Simulation summary

At the r²SCAN + spin-orbit coupling level, TlPbI3 [Cmcm] shows an intrinsic Seebeck coefficient along the a axis at 900 K of -775 μV/K, a Seebeck tensor component Sbb at 900 K without doping of -646 μV/K and a c-axis Seebeck coefficient αc (undoped, T = 900 K) of -351 μV/K.
According to r²SCAN + spin-orbit coupling, Ti₂NiRuSb₂ [I-42d, no. 122] (remark: The undoped crystal's own electrons and holes change the coefficient by 10 μV/K or more up to 10¹⁹ per cm³ at 600 K and up to 10²⁰ at 900 K, and the second set's often at heavier doping and lower temperature too. Those values, of which some even have their sign reversed, hang on the gap, and on giving electrons and holes the same relaxation time. HSE06 gives these bands a gap of 0.75 eV) has a S (undoped, 300 K) of 17 μV/K, a S (undoped, 600 K) of -8 μV/K and a S (undoped, 900 K) of -16 μV/K.
At the HSE06 + spin-orbit coupling level, titanium disulfide (TiS₂) [R-3m, no. 166] shows an intrinsic Seebeck coefficient along the a axis at room temperature of 447 μV/K, an intrinsic Seebeck coefficient along the a axis at 600 K of 225 μV/K, an intrinsic Seebeck coefficient along the a axis at 900 K of 153 μV/K, a c-axis Seebeck coefficient αc (undoped, T = 300 K) of -668 μV/K, a c-axis Seebeck coefficient αc (undoped, T = 600 K) of -470 μV/K and a c-axis Seebeck coefficient αc (undoped, T = 900 K) of -244 μV/K.
At the r²SCAN + spin-orbit coupling level, SnGeSi₂ [I-42d, no. 122] (remark: The undoped crystal's own electrons and holes change the coefficient by 10 μV/K or more up to 10¹⁹ per cm³ at 900 K, and the second set's often at heavier doping and lower temperature too. Those values hang on the gap, and on giving electrons and holes the same relaxation time. r2SCAN usually makes a gap too narrow. HSE06 gives these bands a gap of 0.97 eV) shows an intrinsic Seebeck coefficient along the a axis at 600 K of -126 μV/K, an intrinsic Seebeck coefficient along the a axis at 900 K of -91 μV/K, a c-axis Seebeck coefficient αc (undoped, T = 600 K) of 135 μV/K and a c-axis Seebeck coefficient αc (undoped, T = 900 K) of 48 μV/K.
At the HSE06 + spin-orbit coupling level, Tl₃SbS₃ [R3m, no. 160] shows a S (undoped, 900 K) of -344 μV/K.
According to r²SCAN + spin-orbit coupling, Hf₂ZrSe₆ [C2/m, no. 12] (remark: The undoped crystal's own electrons and holes change the coefficient by 10 μV/K or more up to 10¹⁸ per cm³ at 600 K and up to 10¹⁹ at 900 K, and the second set's often at heavier doping and lower temperature too. Those values hang on the gap, and on giving electrons and holes the same relaxation time. r2SCAN usually makes a gap too narrow. HSE06 gives these bands a gap of 0.77 eV) has an undoped Seebeck coefficient along the best-conducting direction at room temperature of 82 μV/K, an undoped Seebeck coefficient along the best-conducting direction at 600 K of -14 μV/K, an undoped Seebeck coefficient along the best-conducting direction at 900 K of -50 μV/K, an undoped Seebeck coefficient along the second-best conducting direction at room temperature of 244 μV/K, an undoped Seebeck coefficient along the second-best conducting direction at 600 K of 52 μV/K and an undoped Seebeck coefficient along the second-best conducting direction at 900 K of 0 μV/K.
At the r²SCAN + spin-orbit coupling level, antimony selenide (Sb₂Se₃) [Fdd2, no. 43] (remark: The undoped crystal's own electrons and holes change the coefficient by 10 μV/K or more up to 10¹⁸ per cm³ at 300 K, up to 10¹⁹ at 600 K and up to 10²⁰ at 900 K, and the second set's often at heavier doping and lower temperature too. Those values, of which some even have their sign reversed, hang on the gap, and on giving electrons and holes the same relaxation time. r2SCAN usually makes a gap too narrow. HSE06 gives these bands a gap of 0.39 eV) shows a c-axis Seebeck coefficient αc (undoped, T = 300 K) of 39 μV/K, a c-axis Seebeck coefficient αc (undoped, T = 600 K) of 89 μV/K and a c-axis Seebeck coefficient αc (undoped, T = 900 K) of 91 μV/K.
According to r²SCAN + spin-orbit coupling, Cu₂HgSiSeS₃ [Cm, no. 8] (remark: The undoped crystal's own electrons and holes change the coefficient by 10 μV/K or more up to 10¹⁸ per cm³ at 600 K and up to 10¹⁹ at 900 K, and the second set's often at heavier doping and lower temperature too. Those values, of which some even have their sign reversed, hang on the gap, and on giving electrons and holes the same relaxation time. r2SCAN usually makes a gap too narrow. HSE06 gives these bands a gap of 1.39 eV) has an undoped Seebeck coefficient along the best-conducting direction at room temperature of -464 μV/K, an undoped Seebeck coefficient along the best-conducting direction at 600 K of -314 μV/K, an undoped Seebeck coefficient along the best-conducting direction at 900 K of -242 μV/K, an undoped Seebeck coefficient along the second-best conducting direction at room temperature of -777 μV/K, an undoped Seebeck coefficient along the second-best conducting direction at 600 K of -318 μV/K and an undoped Seebeck coefficient along the second-best conducting direction at 900 K of -225 μV/K.
According to r²SCAN + spin-orbit coupling, Sr2ZnSbP [P21/m] (remark: The undoped crystal's own electrons and holes change the coefficient by 10 μV/K or more up to 10¹⁸ per cm³ at 900 K, and the second set's often at heavier doping and lower temperature too. Those values hang on the gap, and on giving electrons and holes the same relaxation time. r2SCAN usually makes a gap too narrow. HSE06 gives these bands a gap of 0.97 eV) has a S (undoped, 600 K) of 279 μV/K and a S (undoped, 900 K) of 195 μV/K.
According to r²SCAN + spin-orbit coupling, Sr₂Sb₂O₂Te₃ [C2/m, no. 12] (remark: The undoped crystal's own electrons and holes change the coefficient by 10 μV/K or more up to 10¹⁹ per cm³ at 600 K and up to 10¹⁹ at 900 K, and the second set's often at heavier doping and lower temperature too. Those values hang on the gap, and on giving electrons and holes the same relaxation time. r2SCAN usually makes a gap too narrow. HSE06 gives these bands a gap of 0.53 eV) has a S (undoped, 300 K) of 40 μV/K.
At the HSE06 + spin-orbit coupling level, half-Heusler LuNiSb [F-43m] shows a S (undoped, 300 K) of 100 μV/K, a S (undoped, 600 K) of 35 μV/K and a S (undoped, 900 K) of 18 μV/K.
At the r²SCAN + spin-orbit coupling level, BaSrAg₂P₂ [P-3m1, no. 164] (remark: The undoped crystal's own electrons and holes change the coefficient by 10 μV/K or more up to 10¹⁹ per cm³ at 600 K and up to 10¹⁹ at 900 K, and the second set's often at heavier doping and lower temperature too. Those values hang on the gap, and on giving electrons and holes the same relaxation time. r2SCAN usually makes a gap too narrow. HSE06 gives these bands a gap of 0.72 eV) shows a S (undoped, 300 K) of 349 μV/K, a S (undoped, 600 K) of 189 μV/K and a S (undoped, 900 K) of 132 μV/K.
At the HSE06 + spin-orbit coupling level, MgZn₂P₂ [P-3m1, no. 164] shows an intrinsic Seebeck coefficient along the a axis at 600 K of -601 μV/K, an intrinsic Seebeck coefficient along the a axis at 900 K of -422 μV/K, a c-axis Seebeck coefficient αc (undoped, T = 600 K) of -558 μV/K and a c-axis Seebeck coefficient αc (undoped, T = 900 K) of -319 μV/K.
At the r²SCAN + spin-orbit coupling level, Hg3AsS4Cl [P63mc] shows an intrinsic Seebeck coefficient along the a axis at 900 K of -968 μV/K.
At the r²SCAN + spin-orbit coupling level, BiInAl₂S₆ [C2/c, no. 15] shows a S (undoped, 900 K) of -198 μV/K.
According to r²SCAN+U + spin-orbit coupling, La₄NiO₈ [Cmmm, no. 65] (remark: The undoped crystal's own electrons and holes change the coefficient by 10 μV/K or more up to 10¹⁹ per cm³ at 900 K, and the second set's often at heavier doping and lower temperature too. Those values hang on the gap, and on giving electrons and holes the same relaxation time. HSE06 gives these bands a gap of 2.18 eV) has an intrinsic Seebeck coefficient along the a axis at 600 K of 187 μV/K, an intrinsic Seebeck coefficient along the a axis at 900 K of 230 μV/K, a Seebeck tensor component Sbb at 600 K without doping of -599 μV/K, a Seebeck tensor component Sbb at 900 K without doping of -419 μV/K, a c-axis Seebeck coefficient αc (undoped, T = 600 K) of 518 μV/K and a c-axis Seebeck coefficient αc (undoped, T = 900 K) of 361 μV/K.
According to HSE06, Dy₂NiAs₂ [P6₃/mmc, no. 194] has an intrinsic Seebeck coefficient along the a axis at room temperature of -10 μV/K, an intrinsic Seebeck coefficient along the a axis at 600 K of -18 μV/K, an intrinsic Seebeck coefficient along the a axis at 900 K of -20 μV/K, a c-axis Seebeck coefficient αc (undoped, T = 300 K) of -13 μV/K, a c-axis Seebeck coefficient αc (undoped, T = 600 K) of -31 μV/K and a c-axis Seebeck coefficient αc (undoped, T = 900 K) of -49 μV/K.
According to r²SCAN + spin-orbit coupling, InSiS₃ [C2/m, no. 12] has an undoped Seebeck coefficient along the best-conducting direction at 900 K of -696 μV/K and an undoped Seebeck coefficient along the second-best conducting direction at 900 K of -834 μV/K.
At the r²SCAN + spin-orbit coupling level, HfZr₂Se₆ [P-3m1, no. 164] (remark: The undoped crystal's own electrons and holes change the coefficient by 10 μV/K or more up to 10¹⁸ per cm³ at 600 K and up to 10¹⁹ at 900 K, and the second set's often at heavier doping and lower temperature too. Those values hang on the gap, and on giving electrons and holes the same relaxation time. r2SCAN usually makes a gap too narrow. HSE06 gives these bands a gap of 0.82 eV) shows an intrinsic Seebeck coefficient along the a axis at room temperature of -213 μV/K, an intrinsic Seebeck coefficient along the a axis at 600 K of -128 μV/K and an intrinsic Seebeck coefficient along the a axis at 900 K of -102 μV/K.
At the HSE06 + spin-orbit coupling level, LiBaSb [P6₃/mmc, no. 194] shows an intrinsic Seebeck coefficient along the a axis at 600 K of -157 μV/K, an intrinsic Seebeck coefficient along the a axis at 900 K of -118 μV/K, a c-axis Seebeck coefficient αc (undoped, T = 600 K) of 425 μV/K and a c-axis Seebeck coefficient αc (undoped, T = 900 K) of 259 μV/K.
At the r²SCAN + spin-orbit coupling level, HfCuSiAs [P4/nmm, no. 129] (remark: The undoped crystal's own electrons and holes change the coefficient by 10 μV/K or more up to 10²¹ per cm³ at 300 K, up to 10²¹ at 600 K and up to 10²¹ at 900 K, and the second set's often at heavier doping and lower temperature too. Those values, of which some even have their sign reversed, hang on the overlap, and on giving electrons and holes the same relaxation time. r2SCAN can close a real gap) shows a S (undoped, 300 K) of -6 μV/K, a S (undoped, 600 K) of -14 μV/K and a S (undoped, 900 K) of -18 μV/K.
At the r²SCAN + spin-orbit coupling level, HgAs₂ [P-3m1, no. 164] (remark: The undoped crystal's own electrons and holes change the coefficient by 10 μV/K or more up to 10¹⁸ per cm³ at 300 K, up to 10¹⁹ at 600 K and up to 10²⁰ at 900 K, and the second set's often at heavier doping and lower temperature too. Those values, of which some even have their sign reversed, hang on the gap, and on giving electrons and holes the same relaxation time. r2SCAN usually makes a gap too narrow. HSE06 gives these bands a gap of 0.26 eV) shows an intrinsic Seebeck coefficient along the a axis at room temperature of -427 μV/K, an intrinsic Seebeck coefficient along the a axis at 600 K of -309 μV/K, an intrinsic Seebeck coefficient along the a axis at 900 K of -272 μV/K, a c-axis Seebeck coefficient αc (undoped, T = 300 K) of 286 μV/K, a c-axis Seebeck coefficient αc (undoped, T = 600 K) of 168 μV/K and a c-axis Seebeck coefficient αc (undoped, T = 900 K) of 116 μV/K.
At the r²SCAN + spin-orbit coupling level, Sr₂CuZn₂P₃ [P6₃/mmc, no. 194] (remark: The undoped crystal's own electrons and holes change the coefficient by 10 μV/K or more up to 10¹⁹ per cm³ at 600 K and up to 10²⁰ at 900 K, and the second set's often at heavier doping and lower temperature too. Those values hang on the gap, and on giving electrons and holes the same relaxation time. r2SCAN usually makes a gap too narrow. HSE06 gives these bands a gap of 0.81 eV) shows an intrinsic Seebeck coefficient along the a axis at room temperature of 310 μV/K, an intrinsic Seebeck coefficient along the a axis at 600 K of 146 μV/K and an intrinsic Seebeck coefficient along the a axis at 900 K of 81 μV/K.
According to r²SCAN + spin-orbit coupling, RuPS [P2₁/c, no. 14] (remark: The undoped crystal's own electrons and holes change the coefficient by 10 μV/K or more up to 10¹⁸ per cm³ at 600 K and up to 10¹⁹ at 900 K, and the second set's often at heavier doping and lower temperature too. Those values hang on the gap, and on giving electrons and holes the same relaxation time. r2SCAN usually makes a gap too narrow. HSE06 gives these bands a gap of 1.23 eV) has a S (undoped, 600 K) of 132 μV/K and a S (undoped, 900 K) of 85 μV/K.
At the r²SCAN + spin-orbit coupling level, CdIn₄Sb₄Se [R3m, no. 160] (remark: The undoped crystal's own electrons and holes change the coefficient by 10 μV/K or more up to 10¹⁸ per cm³ at 300 K, up to 10¹⁹ at 600 K and up to 10²⁰ at 900 K, and the second set's often at heavier doping and lower temperature too. Those values, of which some even have their sign reversed, hang on the gap, and on giving electrons and holes the same relaxation time. r2SCAN can close a real gap. HSE06 gives these bands a gap of 0.09 eV) shows an intrinsic Seebeck coefficient along the a axis at room temperature of -11 μV/K, an intrinsic Seebeck coefficient along the a axis at 600 K of -22 μV/K and an intrinsic Seebeck coefficient along the a axis at 900 K of -36 μV/K.
According to r²SCAN + spin-orbit coupling, Pd₂Sb [Cmc2₁, no. 36] (remark: The undoped crystal's own electrons and holes change the coefficient by 10 μV/K or more up to 10²¹ per cm³ at 300 K, up to 10²¹ at 600 K and up to 10²¹ at 900 K, and the second set's often at heavier doping and lower temperature too. Those values, of which some even have their sign reversed, hang on the overlap, and on giving electrons and holes the same relaxation time. HSE06 gives these bands no gap) has a S (undoped, 300 K) of -2 μV/K, a S (undoped, 600 K) of 2 μV/K and a S (undoped, 900 K) of 7 μV/K.
At the r²SCAN + spin-orbit coupling level, Ba2CaP2 [P21/c] shows a S (undoped, 900 K) of -694 μV/K.
According to r²SCAN + spin-orbit coupling, As5Te7I [Cm] (remark: The undoped crystal's own electrons and holes change the coefficient by 10 μV/K or more up to 10¹⁹ per cm³ at 600 K and up to 10²⁰ at 900 K, and the second set's often at heavier doping and lower temperature too. Those values, of which some even have their sign reversed, hang on the gap, and on giving electrons and holes the same relaxation time. r2SCAN usually makes a gap too narrow. HSE06 gives these bands a gap of 0.57 eV) has a S (undoped, 300 K) of -335 μV/K, a S (undoped, 600 K) of -213 μV/K and a S (undoped, 900 K) of -161 μV/K.
According to r²SCAN + spin-orbit coupling, LiP₅ [Pna2₁, no. 33] has a Seebeck tensor component Sbb at 900 K without doping of 113 μV/K and a c-axis Seebeck coefficient αc (undoped, T = 900 K) of -583 μV/K.
At the HSE06 level, Dy₂CdGe₂ [P4/mbm, no. 127] shows a S (undoped, 300 K) of 0 μV/K, a S (undoped, 600 K) of 1 μV/K and a S (undoped, 900 K) of 4 μV/K.
At the r²SCAN + spin-orbit coupling level, CaAg₆F₈ [R-3, no. 148] (remark: The undoped crystal's own electrons and holes change the coefficient by 10 μV/K or more up to 10¹⁸ per cm³ at 600 K and up to 10¹⁹ at 900 K, and the second set's often at heavier doping and lower temperature too. Those values, of which some even have their sign reversed, hang on the gap, and on giving electrons and holes the same relaxation time. r2SCAN usually makes a gap too narrow. HSE06 gives these bands a gap of 2.36 eV; The holes are so heavy that they may hop rather than move in bands, which the calculation assumes) shows a S (undoped, 600 K) of -851 μV/K and a S (undoped, 900 K) of -576 μV/K.
At the r²SCAN + spin-orbit coupling level, SrAg₂O₄ [I4₁/a, no. 88] (remark: The undoped crystal's own electrons and holes change the coefficient by 10 μV/K or more up to 10¹⁹ per cm³ at 900 K, and the second set's often at heavier doping and lower temperature too. Those values hang on the gap, and on giving electrons and holes the same relaxation time. r2SCAN usually makes a gap too narrow. HSE06 gives these bands a gap of 2.47 eV; The holes are so heavy that they may hop rather than move in bands, which the calculation assumes) shows a S (undoped, 900 K) of -289 μV/K.